First-principles data

- Li$_3$AcSb$_2$ in P-3m1, #164: DFT-HSE06 calculated smallest valence-to-conduction band gap at the same k-point 1.174 eV
- C$_5$H$_{10}$N$_2$O$_6$ in P2$_1$, #4: HSE06+D3(BJ) calculated smallest valence-to-conduction band gap at the same k-point 6.609 eV